* orthorhombic TeSeO4 (Ima2, #46): r²SCAN calculated band gap 3.41 eV